When clinopyroxene MnCaSi2O6 (at a temperature of 600 K) is calculated with r2SCAN+U, the cubic anharmonic force as a percentage of the harmonic force at classical thermal displacements is 20, the 4ph percentage of the scattering rate of heat-carrying modes is 19 and the percent of lattice heat conduction due to interband phonon tunneling is 27. When orthorhombic MoScMgO4 (Imma, orthorhombic) (at a temperature of 300 K) is calculated with r2SCAN+U, the cubic anharmonic force as a percentage of the harmonic force at classical thermal displacements is 16, the 4ph percentage of the scattering rate of heat-carrying modes is 3 and the percent of lattice heat conduction due to interband phonon tunneling is 1. When monoclinic technetium(IV) oxide (at a temperature of 600 K) is calculated with r²SCAN, the cubic anharmonic force as a percentage of the harmonic force at classical thermal displacements is 19, the 4ph percentage of the scattering rate of heat-carrying modes is 5 and the percent of lattice heat conduction due to interband phonon tunneling is 4. We ran r2SCAN+rVV10 on CsHoZnSe3 (Cmcm) (at 300 K) and found that its cubic anharmonic force as a percentage of the harmonic force at classical thermal displacements is 20, its 4ph percentage of the scattering rate of heat-carrying modes is 12 and its percent of lattice heat conduction due to interband phonon tunneling is 5. We ran r2SCAN+U on Mn2FeCr3O8 (R-3m) (at 600 K) and found that its cubic anharmonic force as a percentage of the harmonic force at classical thermal displacements is 21, its 4ph percentage of the scattering rate of heat-carrying modes is 10 and its percent of lattice heat conduction due to interband phonon tunneling is 4. When tetragonal In5CuSe8 (P-42m, tetragonal) (at a temperature of 300 K) is calculated with r2SCAN+rVV10, the cubic anharmonic force as a percentage of the harmonic force at classical thermal displacements is 20, the 4ph percentage of the scattering rate of heat-carrying modes is 17 and the percent of lattice heat conduction due to interband phonon tunneling is 3. When monoclinic CrCsP2O7 (P21/c, monoclinic) (at a temperature of 600 K) is calculated with r2SCAN+U, the cubic anharmonic force as a percentage of the harmonic force at classical thermal displacements is 18, the 4ph percentage of the scattering rate of heat-carrying modes is 21 and the percent of lattice heat conduction due to interband phonon tunneling is 49. When CuAuAl2O4 (P-6m2) (at 300 K) is calculated with r²SCAN, the cubic anharmonic force as a percentage of the harmonic force at classical thermal displacements is 14, the 4ph percentage of the scattering rate of heat-carrying modes is 7 and the percent of lattice heat conduction due to interband phonon tunneling is 1. We ran r²SCAN on orthorhombic SrGeOSe2 (P212121, orthorhombic) (at a temperature of 600 K) and found that its cubic anharmonic force as a percentage of the harmonic force at classical thermal displacements is 25, its 4ph percentage of the scattering rate of heat-carrying modes is 15 and its percent of lattice heat conduction due to interband phonon tunneling is 32. When wurtzite gallium(III) nitride (P63mc, hexagonal) (at a temperature of 300 K) is calculated with r²SCAN, the cubic anharmonic force as a percentage of the harmonic force at classical thermal displacements is 14, the 4ph percentage of the scattering rate of heat-carrying modes is 6 and the percent of lattice heat conduction due to interband phonon tunneling is 0.00. When trigonal Ti3NiZnMgO9 (P3, trigonal) (at a temperature of 300 K) is calculated with r2SCAN+U, the cubic anharmonic force as a percentage of the harmonic force at classical thermal displacements is 15, the 4ph percentage of the scattering rate of heat-carrying modes is 7 and the percent of lattice heat conduction due to interband phonon tunneling is 14. We ran r²SCAN on melilite-type MgBa2Ge2O7 (at a temperature of 600 K) and found that its cubic anharmonic force as a percentage of the harmonic force at classical thermal displacements is 23, its 4ph percentage of the scattering rate of heat-carrying modes is 17 and its percent of lattice heat conduction due to interband phonon tunneling is 33. When tetragonal Ta3B2 (P4/mbm, tetragonal) (at a temperature of 600 K) is calculated with r²SCAN, the cubic anharmonic force as a percentage of the harmonic force at classical thermal displacements is 12, the 4ph percentage of the scattering rate of heat-carrying modes is 24 and the percent of lattice heat conduction due to interband phonon tunneling is 0.00. When cubic FeSr2AsO6 (Fm-3m, cubic) (at a temperature of 300 K) is calculated with r2SCAN+U, the cubic anharmonic force as a percentage of the harmonic force at classical thermal displacements is 15, the 4ph percentage of the scattering rate of heat-carrying modes is 19 and the percent of lattice heat conduction due to interband phonon tunneling is 8. When monoclinic Mg2Si2As3P (C2, monoclinic) (at a temperature of 300 K) is calculated with r²SCAN, the cubic anharmonic force as a percentage of the harmonic force at classical thermal displacements is 17, the 4ph percentage of the scattering rate of heat-carrying modes is 7 and the percent of lattice heat conduction due to interband phonon tunneling is 0.00. We ran r2SCAN+rVV10 on monoclinic Ba6SeS5 (C2/m, monoclinic) (at a temperature of 600 K) and found that its cubic anharmonic force as a percentage of the harmonic force at classical thermal displacements is 28 and its 4ph percentage of the scattering rate of heat-carrying modes is 14. When In3AlSb4 (P-43m) (at 300 K) is calculated with r2SCAN+rVV10, the cubic anharmonic force as a percentage of the harmonic force at classical thermal displacements is 18, the 4ph percentage of the scattering rate of heat-carrying modes is 20 and the percent of lattice heat conduction due to interband phonon tunneling is 1. We ran r2SCAN+U on R-manganese(IV) oxide (at a temperature of 300 K) and found that its cubic anharmonic force as a percentage of the harmonic force at classical thermal displacements is 12, its 4ph percentage of the scattering rate of heat-carrying modes is 2 and its percent of lattice heat conduction due to interband phonon tunneling is 0.00. We ran r2SCAN+rVV10 on Ba2SeS (R-3m) (at 600 K) and found that its cubic anharmonic force as a percentage of the harmonic force at classical thermal displacements is 27, its 4ph percentage of the scattering rate of heat-carrying modes is 16 and its percent of lattice heat conduction due to interband phonon tunneling is 5. We ran r²SCAN on matlockite-type praseodymium oxide chloride (at a temperature of 300 K) and found that its cubic anharmonic force as a percentage of the harmonic force at classical thermal displacements is 14, its 4ph percentage of the scattering rate of heat-carrying modes is 10 and its percent of lattice heat conduction due to interband phonon tunneling is 2. We ran r²SCAN on ZnAlCr4S8 (F-43m) (at 600 K) and found that its cubic anharmonic force as a percentage of the harmonic force at classical thermal displacements is 25, its 4ph percentage of the scattering rate of heat-carrying modes is 7 and its percent of lattice heat conduction due to interband phonon tunneling is 5. We ran r²SCAN on CuSeO4 (Pnma) (at 600 K) and found that its cubic anharmonic force as a percentage of the harmonic force at classical thermal displacements is 24, its 4ph percentage of the scattering rate of heat-carrying modes is 25 and its percent of lattice heat conduction due to interband phonon tunneling is 34. When tetragonal CoMg14CaO16 (P4/mmm, tetragonal) (at a temperature of 300 K) is calculated with r2SCAN+U, the cubic anharmonic force as a percentage of the harmonic force at classical thermal displacements is 13 and the 4ph percentage of the scattering rate of heat-carrying modes is 5. We ran r2SCAN+U on Ge2V2O7 (C2/c) (at 300 K) and found that its cubic anharmonic force as a percentage of the harmonic force at classical thermal displacements is 16, its 4ph percentage of the scattering rate of heat-carrying modes is 21 and its percent of lattice heat conduction due to interband phonon tunneling is 9.